| compound | symmetry | functional | remark | result |
|---|---|---|---|---|
| LaRu | Pnma | DFT-r2SCAN | - | unit-cell volume 205.1 Å³; number of atoms in the cell 8 |
| Ga(NO2)3 | R-3c | DFT-r2SCAN | - | volume of the unit cell (hexagonal axes, Z = 6) 1032 Å³ |
| Ga5N3P2 | R3m | PET-MAD-S 1.6 (machine-learned potential) | - | unit-cell volume (hexagonal axes, 30 atoms) 437.9 Å³ |
| ordered In0.5Ga0.5Se | P-6m2 | DFT (LDA) | - | conventional cell volume 208.2 Å³; number of atoms in the cell 8; volume per atom 26.03 Å³ |
| LaAsS | Pnma | DFT-HSE06 | - | unit cell volume (24 atoms) 574.6 Å³ |
| Ag2CaPbBr6 | R3 | DFT-PBEsol | - | conventional cell volume (hexagonal axes) 885.8 Å³; number of atoms in the cell 30; volume per atom 29.53 Å³ |
| TaPd4Cu | C2/m | DFT-r2SCAN | - | cell volume V (12 atoms) 176.8 Å³ |
| Cu2GaAl3 | P-4m2 | r2SCAN+rVV10 | - | unit cell volume 93.27 Å³; number of formula units Z 1 |
| Zr2AsS2 | R-3m | r2SCAN+rVV10 | - | volume of the conventional unit cell (hexagonal axes, 15 atoms) 327.3 Å³ |
| Y2Zr3O9 | P1 | DFT-r2SCAN | - | conventional cell volume 350.3 Å³; number of formula units Z 2; volume per atom 12.51 Å³ |
| Al2O3 | Pnnm | DFT-PBEsol | - | unit cell volume (10 atoms) 135.9 Å³ |
| Nb3SbS6 | P-6m2 | r2SCAN+rVV10 | - | unit cell volume (Z = 3) 735.3 Å³ |
| Pd3PtAg2S6 | P-3m1 | r2SCAN+SOC | - | cell volume 222.9 Å³; number of atoms in the cell 12 |
| ordered Cd0.25Zn0.75S | P-43m | PBE+D3 | - | cell volume V 166.1 Å³; number of atoms in the cell 8; volume per atom 20.77 Å³ |
| ReCl4 | I4/mmm | r2SCAN+rVV10 | - | unit cell volume 231.0 Å³; number of formula units Z 2 |
| Ba11InSb2As7 | Iba2 | r2SCAN+rVV10 | - | unit cell volume 2930 Å³; number of formula units Z 4 |
| MnBr2 | R-3m | DFT (LDA) | not the ground state | volume of the unit cell (hexagonal axes, 9 atoms) 219.2 Å³ |
| KAg3ZnC6N6 | P312 | DFT-HSE06 | - | conventional cell volume 343.5 Å³; number of formula units Z 1; volume per atom 20.20 Å³ |
| Cs2CoNpO6 | I4/mmm | r2SCAN+U | - | unit-cell volume 350.6 Å³; number of atoms in the cell 20 |
| CuNiAl12 | R-3 | DFT-PBEsol | - | unit-cell volume (hexagonal axes) 634.9 Å³; number of formula units Z 3; volume per atom 15.12 Å³ |
| Cu2ZnO2 | Ibam | DFT-r2SCAN | - | volume of the unit cell 287.0 Å³; number of atoms in the cell 20 |
| Ag3AuAl2 | Amm2 | MACE-MPA-0 (machine-learned potential) | - | unit cell volume 201.7 Å³; number of formula units Z 2 |
| Zr2CN | Pmma | BEEF-vdW | - | unit cell volume (Z = 2) 101.1 Å³ |
| CdZnSe2 | Pmc21 | DFT-PBE | - | unit cell volume 212.6 Å³; number of formula units Z 2 |
| K2AuAlAs2 | Ibam | DFT-r2SCAN | - | cell volume V 661.0 Å³; number of atoms in the cell 24 |
| C10H10Br4N2Zn | P21/c | r2SCAN+D3(BJ)-ATM | - | conventional cell volume 1473 Å³; number of formula units Z 4 |
| RbPuOsO6 | Imma | DFT-r2SCAN | - | unit cell volume 591.8 Å³; number of formula units Z 4 |
| MgHgCd2Se4 | I-42m | r2SCAN+rVV10 | - | unit cell volume 446.4 Å³; number of formula units Z 2 |
| Cs2Bi2O5 | P1 | MACE-MPA-0 (machine-learned potential) | - | unit cell volume (Z = 1) 218.9 Å³; volume per atom 24.32 Å³ |
| CaMg2P2 | P-3m1 | r2SCAN+rVV10 | - | unit cell volume 106.5 Å³; number of formula units Z 1 |
| GeO2 | Fdd2 | DFT-r2SCAN | - | unit cell volume (Z = 24) 1099 Å³ |
| Sr2SnTe3 | Immm | DFT-r2SCAN | - | cell volume 434.6 Å³; number of atoms in the cell 12; volume per atom 36.22 Å³ |